Crystal; Space group; System; Method; Remark; Result
diamond-cubic Ge; Fd-3m; Ga on Ge's site next to interstitial Li; HSE06; -; magnetic moment (q = 0) 0 μ_B
DyK₂S₄Tb; P2/m, #10; -; r2SCAN+rVV10; 4f levels left out; "energy above the convex hull 0.0 meV/atom; calculated density 4.29 g/cc"
AcLa₃O₁₃Si₄; P1̄, #2; -; r²SCAN; -; volume per atom 14.0 Å^3/atom
NiAs-type CoSe; -; -; r2SCAN+SOC; -; "orbital magnetic moment of cobalt with spins along c 0.064 μ_B; orbital moment of Co for a-axis magnetisation 0.056 μ_B"
B₄VW; Pmmm, #47; +2% [100] uniaxial strain, lateral dimensions fixed; PBEsol; -; calculated energy gap 0.00 eV
Ag₃Ga₂InSe₆; I4̄, #82; -; r2SCAN+rVV10; -; "calculated density 5.71 g/cc; energy above the convex hull of competing phases 1 meV/atom; E_coh per atom 3.38 eV atom⁻¹"
BaAg2GaGe; P4/nmm; -; r²SCAN; -; "imaginary dielectric function ε2 (interband only) at 3 eV 6.8; imaginary dielectric function ε2 (interband only) at 5 eV 5.7"
Ag₃NO₃Se; R3c, #161; -; r²SCAN; -; bulk modulus K 54 GPa
FeSi-type AlPt; -; sheared by +2.25% between the [110] and [001] axes; PBEsol; -; softest optical mode frequency at q = 0 (negative if unstable) 98.26 cm⁻¹
Cu₄MgSr₂Zn₃; P4̄m2, #115; -; r²SCAN; -; calculated density 5.54 g/cc
La₆SSb₃Se₂; C2/m, #12; -; r²SCAN; -; softest optical mode frequency at q = 0 (negative if unstable) 60.32 cm⁻¹
Cs3CoCl7; P21/c; -; r2SCAN+U+rVV10; -; "C44 12.0 GPa; C55 10.0 GPa; C66 9.2 GPa; C15 0.0 GPa; C25 -0.2 GPa; C35 0.1 GPa"